Simulation summary

Calculations on Hf2Mn [Fd-3m] with r2SCAN yield an average volume of hafnium atoms by Bader partitioning of 18.7 Å³ and an average volume of manganese atoms by Bader partitioning of 20.1 Å³.
With r2SCAN, we obtain for GeSiS4 [I-4] (remark: signs depend on the cell's orientation) a frequency-doubling coefficient d14 of 18.4 pm/V and a frequency-doubling coefficient d31 of -8.76 pm/V.
With r2SCAN, we obtain for Sc5CuGa4 [P4/mmm] a shear modulus G of 39.8 GPa, a tensile modulus of 103 GPa, a Poisson's coefficient ν of 0.30, a density of 5.14 g/cm^3, a hydrostatic bulk modulus of 86.1 GPa and an A^U of 3.8.
Calculations on Cs2CdCrCl6 [I4/mmm] with r2SCAN+U+rVV10 yield a conduction-band density-of-states effective mass of 0.67 m₀, a conduction-band effective DOS at 300 K of 1.4e+19 cm^-3, a CB1–CB2 separation within the CBM spin channel of 2.88 eV, a ΔE from CBM to opposite-spin CBM of 1.20 eV, a hole effective mass of 1.5 m₀ and an effective hole mass for density of states calculations of 1.0 m₀.
Calculations on C8H11NO2S [P-1] with r2SCAN+rVV10 yield a nearest-neighbour H–N distance of 1.02 angstrom, a nearest-neighbour C–H distance of 1.08 angstrom, a smallest carbon–carbon separation d_min of 1.39 angstrom and a nearest-neighbour O–S distance of 1.44 angstrom.
Calculations on Cu3CdTi4O12 [Im-3] with HSE06 yield a calculated direct band gap of 3.35 eV.
Calculations on RbTlRe2O8 [P-3m1] with r2SCAN+rVV10 yield a nearest-neighbour Re–O distance of 1.73 angstrom, a nearest-neighbour Tl–O distance of 2.78 angstrom and a nearest-neighbour Rb–O distance of 2.89 angstrom.
Calculations on 4H-tin(IV) sulfide with rVV10 yield an atomic volume of 23.7 Å^3/atom.
With r2SCAN+rVV10, we obtain for the Ta(110)–MoO2(100) interface (remark: this method failed its lab check) an interfacial cleavage energy of 3.10 J m⁻², a work of adhesion (limited to the metal's work of cohesion) of 3.10 J m⁻² and a contact angle of 85 degrees.
With HSE06 + spin-orbit coupling, we obtain for Cu2CdGeTe2Se2 [C2] an intrinsic thermopower at 600 K with a scattering rate proportional to the density of states of -578 μV K⁻¹ and an intrinsic thermopower at 900 K with a scattering rate proportional to the density of states of -381 μV K⁻¹.
Calculations on Cs2HF [R-3m] with r2SCAN+rVV10 yield a me* of 0.71 m₀.
Calculations on barium indium niobate [P4/mmm] with r2SCAN yield a B0 of 149 GPa.